r2SCAN50+SOC run on ordered SrS0.25Se0.75 (space group R-3m) finished: volume of the conventional unit cell (hexagonal axes) = 712.1 Å³, number of atoms in the cell = 24
SevenNet-0 (machine-learned potential) run on Sc2YN3 (space group C2/m) finished: cell volume (24 atoms) = 303.9 Å³
PET-MAD-S 1.6 (machine-learned potential) run on Cu2HgSiSe2Te2 (space group Fmm2) finished: conventional cell volume = 810.2 Å³, number of atoms in the cell = 32
r2SCAN+rVV10 run on Ag2ZnSnTe4 (space group I-42m) finished: cell volume V = 505.4 Å³, number of formula units Z = 2
DFT (r2SCAN) run on rock-salt lanthanum phosphide finished: cell volume = 223.8 Å³, number of atoms in the cell = 8
r2SCAN+rVV10 run on Pb2Sn4S3Se3 (space group P2/m) finished: unit cell volume = 314.0 Å³, number of formula units Z = 1, volume per atom = 26.17 Å³
DFT-LDA run on Hf4Al2CN (space group P-3m1) finished: unit-cell volume (Z = 1) = 123.8 Å³, volume per atom = 15.48 Å³
PBE+U run on BiCrNi2O6 (space group Ama2) finished: conventional cell volume (40 atoms) = 526.4 Å³